Simulation summary

## sodium platinum hydride (Na₂PtH₄) (I4/mmm, tetragonal)
HSE06 with spin-orbit coupling results
excess of the least direct gap over the band gap with spin-orbit coupling in HSE06: 0.01 eV

## K3BaSbTe (P-6m2)
hybrid DFT (HSE06) results
computed least direct gap: 1.54 eV

## sodium iron fluoride (NaFe₂F₆) (P312, trigonal), double counting: following, kelvin: 600
PBEsol+DMFT at 600 K results
magnetic ions' share of the states at the poorer edge of the gap by DMFT, taken as 0 if there is no gap or a wide band sets it: 96 %

## BeSn₄O₂(BO₃)₂ (P-4, tetragonal)
an independent-particle absorption spectrum (r2SCAN, shifted to HSE06's gap) results
birefringence at 589 nm: 0.442
refractive index at 589 nm: 2.46
computed height of the onset of absorption above the band gap: 0.01 eV

## aluminum selenide (AlSe) (P6₃/mmc, hexagonal)
hybrid DFT (HSE06) results
computed band gap: 2.34 eV

## lithium gold sulfide (LiAuS) (Fddd, orthorhombic), Zn_Li, site fraction 1/8
PBE+D3 results
remark: doubtful: it includes the strain energy of another functional's geometry
substitution energy: 2.37 eV

## MnSO₄ (Pc, monoclinic)
DFT (PBE) results
computed band gap: 3.06 eV

## Ba₂Mg(BO₃)₂ (R-3m, rhombohedral)
hybrid DFT (HSE06) results
computed band gap: 6.61 eV